* tetragonal Zr5Si2Te(1 0 1) (I4/mcm), outermost layer Zr, subsurface Te: r²SCAN work function Φ 3.15 eV
* MnCuSb2 (P-3m1), (11-22) surface: r²SCAN work function Φ 4.57 eV
* tetragonal HoFe4Al8(1 1 0) (I4/mmm), outermost layer 2 Fe, subsurface 2 Al: r²SCAN work function Φ 4.04 eV
* GeP3 (R-3m), (0001) surface: r2SCAN+D4 work function Φ 5.11 eV
* tetragonal WIr5Al4(1 1 0) (P4/mmm), 8.2 Å thin film: r²SCAN work function Φ 5.08 eV
* FeCo4 (R-3m), (0001) surface, 8.0 Å film: PBEsol work function Φ 4.41 eV
* tetragonal Mn2Zr2CGe2(1 0 0) (I4/mmm), 3.8 Å thin film: HSE06 work function Φ 3.74 eV
* rhombohedral Ti3Co4Zn(0001) (R-3m): r²SCAN work function Φ 4.62 eV
* monoclinic Ti6C3O2(1 3 1) (C2/m): r²SCAN work function Φ 3.15 eV
* hexagonal MoRuGe(11-20) (P-6m2), 4.2 Å thin film: HSEsol+SOC work function Φ 4.59 eV
* Sr2CuGa7 (P-4m2), (112) surface: r²SCAN work function Φ 3.76 eV
* orthorhombic CaYCu(0 1 0) (Cmcm): r2SCAN+rVV10 work function Φ 2.73 eV
* Fe3Co4, film, in (001) orientation,, thickness ≈ 10 Å, indexed as {100} in the underlying cubic cell, Mn substituted for the outermost Co: PBEsol work function Φ 3.81 eV
* tetragonal RuPdAl2(0 0 1) (P4/mmm), outermost layer Al, subsurface Ru: r²SCAN work function Φ 2.86 eV
* tetragonal TiMnH(0 0 1) (P4/nmm): r²SCAN work function Φ 3.93 eV
* CoPt3 (Pmmm), (110) surface, 8.8 Å film: PBEsol work function Φ 5.57 eV